Calculated properties

formula, space group, theory, result
AgCrTiS4, P2/m, PET-OMat-S (machine-learned potential), cell volume 134.1 Å³; number of formula units Z 1
TaNbCo2Si2, "P-4m2, No. 115", HSE06, cell volume V (6 atoms) 86.41 Å³; volume per atom 14.40 Å³
Y2Pd5Au, Pbam, r2SCAN, cell volume (Z = 2) 278.9 Å³; volume per atom 17.43 Å³
Ba14AcBi6In6PaO42, R-3, r2SCANh, unit cell volume (hexagonal axes) 3255 Å³; number of formula units Z 3
Ga, R-3m, r2SCAN, "unit cell volume (hexagonal axes, 36 atoms) 781.4 Å³"
RbC3O3, C2/m, r2SCAN, volume of the unit cell (28 atoms) 390.9 Å³
CoPtGeSi3, R3m, PBEsol, "volume of the conventional unit cell (hexagonal axes, Z = 3) 263.2 Å³"
GaAlAsSb, "Pmc21, No. 26", r2SCAN, unit-cell volume 207.4 Å³; number of atoms in the cell 8; volume per atom 25.92 Å³
RuTa2NbO8, "Cmmm, No. 65", LDA, unit cell volume (24 atoms) 270.6 Å³
Nb8C, "I4/mmm, No. 139", r2SCAN, conventional cell volume (18 atoms) 306.9 Å³; volume per atom 17.05 Å³
AlVTe2O8, "P21/c, No. 14", SCAN, unit cell volume (48 atoms) 618.2 Å³
TeSeO, "P21/c, No. 14", r2SCAN+rVV10, cell volume (Z = 4) 261.5 Å³; volume per atom 21.79 Å³